{"formula": "Ca2Zr3O8", "sg": "C2/m", "case": "Ce on Ca's site, in the growth that favours it most", "xc": "r2SCAN with HSE06 band edges", "remark": "further charges may be stable", "ΔEf(q = +2) with the Fermi energy at the VBM [eV]": -7.21, "ΔEf(q = +1) with the Fermi energy at the VBM [eV]": -4.40, "ΔEf(q = 0) with the Fermi energy at the VBM [eV]": 0.81}
{"formula": "monoclinic K2 S2 Se1 Si1", "sg": "C2/m, no. 12", "xc": "r2SCAN+rVV10", "E_above_hull [meV/atom]": 3, "E_coh [eV atom⁻¹]": 3.84, "density [g/cm3]": 2.47}
{"formula": "V3Mn2Ni", "sg": "P4/mmm", "xc": "r²SCAN", "nearest-neighbour V–Ni distance [Å]": 2.54, "nearest-neighbour V–Mn distance [Å]": 2.55}
{"formula": "Ba2LaAg5O6", "sg": "C2/m", "xc": "r2SCAN shifted to the HSE06 gap", "calculated E_onset − Eg [eV]": 0.42, "direct-transition absorption onset at α = 10 × 10⁴ cm⁻¹ [eV]": 2.65, "direct optical absorption coefficient α at λ = 589 nm [per μm]": 0.00, "theoretical maximum power conversion efficiency of a 0.5 μm thick solar cell from direct absorption [%]": 10.8}
{"formula": "tetragonal Ga1 In4 Rh1 Sc1", "sg": "P4/mmm, no. 123", "xc": "r²SCAN", "unscreened Drude plasma energy [eV]": 4.94, "lowest unscreened intraband plasma energy over electric-field directions [eV]": 4.20, "ħω of the lowest plasmon [eV]": 12.71, "plasmonic figure of merit −ε′/ε″ at 633 nm": 0.20, "percentage of solar radiation absorbed by an opaque slab [%]": 39, "fraction of daylight transmitted by a 10-nm-thick film [%]": 20}
{"formula": "tetragonal Cd1 Hg2 Ti1", "sg": "P4/mmm, no. 123", "xc": "r2SCAN+SOC", "spin contribution to the magnetization [T]": 0.23}
{"formula": "monoclinic C6H9NO6", "sg": "Cc, no. 9", "xc": "r2SCAN+rVV10", "EFG Vzz (N) [×10²¹ V/m²]": -2.50, "quadrupole asymmetry parameter for nitrogen": 0.17, "unsigned quadrupole coupling constant (QCC) of N [MHz]": 1.23, "highest N NQR frequency [MHz]": 0.978}
{"formula": "FeCrV4O12", "sg": "C2", "xc": "r2SCAN+U", "F_vib including zero-point energy at 50 K [meV/atom]": 75, "F_vib including zero-point energy at 100 K [meV/atom]": 74, "F_vib including zero-point energy at 200 K [meV/atom]": 66, "F_vib including zero-point energy at 298 K [meV/atom]": 51, "F_vib including zero-point energy at 600 K [meV/atom]": -29, "F_vib including zero-point energy at 1000 K [meV/atom]": -189}
{"formula": "trigonal Ba1 Mg2 Sb2", "sg": "P-3m1, no. 164", "case": "Sb 3d core level, reference: antimony, in space group 166", "xc": "r²SCAN", "core-level-to-VBM binding energy difference [eV]": 526.80, "chemical shift of the core level [eV]": -1.40, "initial-state CLS [eV]": -2.00, "core-level shift due to final-state effects [eV]": 0.60}
{"formula": "monoclinic Pb3 S2 Te1(010) slab", "sg": "C2/c, no. 15", "case": "13.0 Å slab", "xc": "r²SCAN", "⟨dNN⟩ [Å]": 2.813, "slab thickness between the outermost nuclei [Å]": 11.73, "shortest interatomic contact [Å]": 2.715}
{"formula": "triclinic Li2 O4 Rb2 Si1", "sg": "P-1, no. 2", "case": "missing Rb atom, 2i position, fractional coordinates 0.03, 0.15, 0.27", "xc": "r2SCAN with HSE06 band edges", "remark": "further charges may be stable", "unpaired-spin count for q = 0": 1, "unpaired-spin count for q = -1": 0.00}
{"formula": "NaNi4(CO3)3(OH)3·3H2O", "sg": "P63", "xc": "r2SCAN+U+rVV10", "maximum spin moment within an atomic sphere [μ_B]": 1.70, "mean spin-splitting energy over the uppermost 1 eV of the occupied bands [eV]": 0.011, "average spin splitting in the lowest 1 eV of unoccupied states [eV]": 0.003, "total energy of the lowest non-AM ordering minus that of the lowest AM ordering [meV per magnetic atom]": 1.2}
{"formula": "orthorhombic K2 Mn3 Po4", "sg": "Ibam, no. 72", "xc": "r2SCAN+rVV10", "density [g/cm3]": 5.92, "formation energy ΔEcp relative to the most competing phases [meV/atom]": -45, "E_coh [eV atom⁻¹]": 3.10}
{"formula": "monoclinic Sc6 Si2 Sn1 Te3", "sg": "C2/m, no. 12", "xc": "HSE06", "atomic volume [A^3/atom]": 23.9}
{"formula": "orthorhombic Ba2 O8 V3 Y1", "sg": "Pmmm, no. 47", "xc": "r2SCAN+U", "nearest-neighbour V–O distance [Å]": 1.83, "nearest-neighbour Y–O distance [Å]": 2.40, "nearest-neighbour Ba–O distance [Å]": 2.73}
{"formula": "K4MnBr6", "sg": "R-3c", "xc": "r2SCAN+U+rVV10", "paramagnetic Curie temperature θp [K]": -3.0}
{"formula": "PtS", "sg": "P42/mmc", "case": "temperature: 300", "xc": "HSE06", "κph at 300 K along the most thermally conductive direction, from the BTE at the HSE06 level [W m⁻¹ K⁻¹]": 97.29, "average lattice thermal conductivity without isotope scattering at 300 K from the Boltzmann transport equation using HSE06 [W m⁻¹ K⁻¹]": 100.90, "4ph share of the total scattering rate of heat-carrying phonons at 300 K (HSE06 phonon BTE) [%]": 8.6, "thermal-conductivity-weighted median phonon mean free path at 300 K from HSE06 BTE calculations [nm]": 228.6, "a-axis lattice thermal conductivity at 300 K (BTE, HSE06) [W m⁻¹ K⁻¹]": 97.29, "BTE-calculated LTC along the b axis at 300 K using HSE06 [W m⁻¹ K⁻¹]": 97.29}
{"formula": "orthorhombic Ga1 Sc2 Te1", "sg": "Cmcm, no. 63", "xc": "r²SCAN", "density [g/cm3]": 5.28, "formation energy ΔEcp relative to the most competing phases [meV/atom]": 3, "E_coh [eV atom⁻¹]": 4.31, "total DOS at the Fermi energy [per eV per atom]": 0.69}
{"formula": "orthorhombic Mg1 Nb2 S4", "sg": "Pnnm, no. 58", "xc": "r²SCAN", "Frohlich coupling strength for holes": 0.212, "stabilisation energy of the hole polaron [meV]": 7.9, "hole-polaron mass m_pol [m₀]": 0.55, "effective longitudinal optical phonon frequency [meV]": 37}
{"formula": "hexagonal Al1 Ga1 Sc1", "sg": "P-6m2, no. 187", "xc": "PBEsol", "lowest q = 0 optical phonon frequency ν_opt (minus sign if imaginary) [cm-1]": 97.89, "phonon-limited basal-plane resistivity at 300 K [μΩ-cm]": 23.49, "ρph(300 K) along c [μΩ-cm]": 16.01, "EPC constant λ": 0.311, "conduction-electron mean free path at 300 K [nm]": 8.615}
{"formula": "monoclinic Cd5 Hg1 O6(10-1) slab", "sg": "C2/m, no. 12", "xc": "r²SCAN", "surface ionization energy [eV]": 4.90}
{"formula": "SrBi2O4(100) on cubic C(110)", "xc": "r2SCAN+rVV10", "minimum distance across the interface d_min [Å]": 1.42}
{"formula": "BaLa2Se4", "sg": "Fd-3m", "xc": "PBEsol", "lowest q = 0 optical phonon frequency ν_opt (minus sign if imaginary) [cm-1]": 33.94, "average high-frequency dielectric constant": 5.501, "direction-averaged n(0)": 2.345, "ne − no": 0.000}
{"formula": "tetragonal Ag8 Ga4 Sr1", "sg": "I4/mmm, no. 139", "xc": "the RPA on the volume (on r2SCAN's orbitals)", "V_RPA [A^3/atom]": 18.07}